| Compound | Space group | Case | Theory | Remark | Result |
|---|---|---|---|---|---|
| Au(SeO<sub>3</sub>)Cl | P-1 | Cl<sub>O</sub>, 2i, frac. coords. 0.34 0.65 0.05, atomic μ fixed by the host's decomposition phases | r2SCAN+rVV10 with HSE06 band edges | further charges may be stable | formation energy with Fermi level at valence band top (charge +1) -0.53 eV; formation energy with Fermi level at valence band top (charge -1) 4.80 eV |
| SrPb2Sb2 | R-3m | 121Sb Mössbauer spectrum | r2SCAN+rVV10 | - | isomer shift against InSb (Sb) 0.31 mm/s; quadrupole coupling (Sb) 3.56 mm/s; field gradient Vzz (Sb) -8.13 ×10²¹ V/m²; field gradient's asymmetry (Sb) 0.00 |
| La<sub>2</sub>Mg<sub>4</sub>RuIr | Amm2 | - | DFT (r2SCAN) | - | mean Bader basin volume (La) 26.0 Å³; mean Bader basin volume (Mg) 11.4 Å³; mean Bader basin volume (Ru) 43.0 Å³; mean Bader basin volume (Ir) 44.1 Å³ |
| Rb<sub>3</sub>GaO<sub>3</sub> | C2/m | - | DFT (r2SCAN) | - | distance to the next valence band 0.04 eV |
| glaserite-type Rb<sub>3</sub>LuV<sub>2</sub>O<sub>8</sub> | - | - | DFT (r2SCAN) | has imaginary modes | most imaginary phonon frequency -28 cm-1; highest phonon frequency 989 cm-1; highest longitudinal phonon frequency at gamma 989 cm-1 |
| MgMn<sub>4</sub>S<sub>8</sub> | R-3m | - | DFT (r2SCAN) | - | log moment slope with log volume 0.41; hydrostatic bulk modulus 45.1 GPa |
| C<sub>12</sub>H<sub>16</sub>Cl<sub>4</sub>N<sub>2</sub>O<sub>6</sub>Pd | P-1 | - | r2SCAN+rVV10 | - | energy above hull 150 meV/atom; cohesive energy 4.58 eV/atom; density 2.01 g/cm³ |
| BaSm<sub>2</sub>Sc<sub>2</sub>O<sub>7</sub> | P4<sub>2</sub>/mnm | - | DFT (r2SCAN) | - | mean Bader basin volume (Ba) 22.6 Å³; mean Bader basin volume (Sm) 15.7 Å³; mean Bader basin volume (Sc) 8.1 Å³; mean Bader basin volume (O) 14.0 Å³ |
| C<sub>8</sub>H<sub>6</sub>Cd<sub>2</sub>I<sub>4</sub>N<sub>4</sub> | P2<sub>1</sub>/c | - | r2SCAN+rVV10 shifted to the HSE06 gap | - | calculated onset above band gap 0.05 eV; onset of direct absorption at 10 per μm 3.83 eV; direct absorption at 589 nm 0.00 per μm; efficiency of an ideal solar cell 0.5 μm thick by direct absorption 13.2 % |
| SrVO3 | P-1 | - | r2SCAN+U | - | distance to the next valence band of its spin 0.02 eV |
| BaTiF<sub>6</sub> | R-3m | Ga<sub>Ti</sub> | r2SCAN with HSE06 band edges | further charges may be stable | unpaired electrons (charge 0) 1; unpaired electrons (charge -1) 0.00 |
| Ca<sub>2</sub>PaH<sub>8</sub> | Immm | - | hybrid DFT (HSE06) | - | calculated least direct gap 1.08 eV |
| bixbyite In<sub>2</sub>O<sub>3</sub> | Ia-3 | Ti<sub>In</sub>-V<sub>In</sub> | hybrid DFT (HSE06) | the host may rearrange around Ti_In–v_In(+1) | binding energy (positive if they attract) (Fermi level at mid-gap) 0.57 eV |
| 4H-SiC | P6<sub>3</sub>mc | F<sub>C</sub>-P<sub>C</sub> | DFT (r2SCAN) | - | transition level above valence band (+2/+1) 1.92 eV; transition level above valence band (+1/0) 2.17 eV |
| CaScMgPt2 | I-4m2 | - | DFT (r2SCAN) | - | mean interband ε2 from 800 to 2500 nm 25 |
| SrRh2(SeO3)4 | P2/m | at 300 K | DFT (r2SCAN) | - | lattice thermal conductivity 4.9 W/(m K); isotopically pure lattice thermal conductivity 4.9 W/(m K); lattice thermal conductivity in 100 nm grains 3.6 W/(m K); lattice thermal diffusivity 2.2 mm²/s; isochoric heat capacity 2.23 MJ/(m³ K); heat capacity weighted anharmonic linewidth percent of frequency 1.9 |
| CoTeO<sub>3</sub> | Pnma | - | r2SCAN+U | - | electrons per atom (filled shells, O 2p) 5.1; band centre from the valence band top (filled shells, O 2p) -3.49 eV |
| La<sub>2</sub>RhSe | Cmcm | - | r2SCAN+rVV10 | - | volume 26.2 Å³ per atom |
| PaI<sub>3</sub>Br | C2/m | - | r2SCAN+rVV10 shifted to the HSE06 gap | - | onset of direct absorption at 1 per μm 3.18 eV; calculated onset above band gap 0.42 eV; onset of direct absorption at 10 per μm 4.47 eV; direct absorption at 589 nm 0.00 per μm; efficiency of an ideal solar cell 0.5 μm thick by direct absorption 1.4 % |
| SrCa<sub>16</sub>Cu<sub>31</sub>O<sub>63</sub>F | P1 | - | r2SCAN+U | - | density 4.97 g/cm³ |
| monoclinic HfO<sub>2</sub> | - | S<sub>O</sub>-Ta<sub>Hf</sub> | DFT (r2SCAN) | S_O–Ta_Hf(+5) may not be converged; the host may rearrange around S_O–Ta_Hf(+5); a level of S_O–Ta_Hf may be missing | transition level above valence band (+5/+3) 0.51 eV |
| Zn<sub>6</sub>Se<sub>7</sub> | C2/c | temperature: 300 | Boltzmann equation in PET-MAD, on a structure that the potential relaxed and DFT didn't | - | mean lattice thermal conductivity at 300 K by the Boltzmann equation in a learned potential 7.25 W/(m K); mean lattice thermal conductivity with one isotope of each element at 300 K by the Boltzmann equation in a learned potential 7.52 W/(m K); mean width of the phonons, as a share of their frequency, at 300 K by the Boltzmann equation in a learned potential 1.15 %; share of the lattice thermal conductivity that is tunnelling between modes at 300 K by the Boltzmann equation in a learned potential 3.35 %; share of the heat-carrying phonons' scattering that is by four-phonon collisions at 300 K by the Boltzmann equation in a learned potential 11.5 %; free path beyond which half of the heat is carried at 300 K by the Boltzmann equation in a learned potential 68.6 nm |
| Zr2TcRu | Fm-3m | - | DFT (r2SCAN) | - | volume 17.4 Å³ per atom |
| TaZnAl<sub>2</sub> | P4/mmm | - | BLYP | - | volume 16.2 Å³ per atom |
| Li<sub>2</sub>SnSSe<sub>2</sub> | Imm2 | - | hybrid DFT (HSE06) | - | calculated band gap 1.69 eV |
| YbCuPb | P6<sub>3</sub>/mmc | - | DFT (r2SCAN) | - | interband ε2 (0.5 eV) 83; interband ε2 (0.75 eV) 33; interband ε2 (1 eV) 15; interband ε2 (1.25 eV) 9.7; interband ε2 (1.5 eV) 19; interband ε2 (2 eV) 18 |
| Gd<sub>3</sub>RuO<sub>7</sub> (001) surface | Cmcm | top layer half a layer of O, then half a layer of GdRu, half a layer of O and Gd<sub>2</sub>O<sub>3</sub>, from the bulk band edges | DFT (r2SCAN) | - | surface electron affinity 4.27 eV |
| ZnBe<sub>3</sub>O<sub>4</sub> (103) surface | I-42m | top layer half a layer of O, then Be, from the bulk band edges | hybrid DFT (HSE06) | - | surface ionization energy 8.03 eV |
| C<sub>4</sub>H<sub>10</sub>N<sub>2</sub>O | P2<sub>1</sub>/c | - | r2SCAN+rVV10 | - | formation energy -0.35 eV per atom |
| Pd6AuH3 | P1 | - | DFT (r2SCAN) | - | resistivity times mean free path along worst axis 14.3 ×10⁻¹⁶ Ω m² |
| ordered Sn<sub>0.25</sub>Ge<sub>0.75</sub>C<sub>2</sub> | P3m1 | - | DFT (r2SCAN) | - | formation energy 0.98 eV per atom |
| ordered SbP<sub>0.5</sub>As<sub>1.5</sub>Al | R3m | - | DFT (PBEsol) | - | lowest optical phonon at the zone centre (negative if imaginary) -35.68 cm⁻¹ |